First-principles data

formula & space group & theory & shear modulus μ [GPa] & modulus of elasticity [GPa] & Poisson's coefficient ν & ρ$_{calc}$ [g/cc] & modulus of hydrostatic compression [GPa] & universal anisotropy factor A$_{U}$ \\
\hline
Cu$_{3}$Al$_{14}$S$_{24}$ & No. 8 & r²SCAN & 42.7 & 111 & 0.29 & 3.02 & 89.7 & 0.64 \\